| formula | space group | method | result |
|---|---|---|---|
| Y2FeRhGa4 | Amm2 | r2SCAN | elastic constant (C11) 166 GPa; elastic constant (C12) 93.6 GPa; elastic constant (C13) 49.1 GPa; elastic constant (C22) 178 GPa; elastic constant (C23) 68.7 GPa; elastic constant (C33) 158 GPa |
| Rh3PdSn4 | Pm | r2SCAN | elastic constant (C11) 222 GPa; elastic constant (C12) 134 GPa; elastic constant (C13) 107 GPa; elastic constant (C22) 143 GPa; elastic constant (C23) 104 GPa; elastic constant (C33) 120 GPa |
| YAgTe2O8 | I-4 | r2SCAN | elastic constant (C11) 170 GPa; elastic constant (C12) 92.2 GPa; elastic constant (C13) 64.0 GPa; elastic constant (C33) 132 GPa; elastic constant (C44) 25.2 GPa; elastic constant (C66) 40.4 GPa |
| ZnGaON | Pmc21 | r2SCAN | elastic constant (C11) 299 GPa; elastic constant (C12) 121 GPa; elastic constant (C13) 99.9 GPa; elastic constant (C22) 260 GPa; elastic constant (C23) 111 GPa; elastic constant (C33) 287 GPa |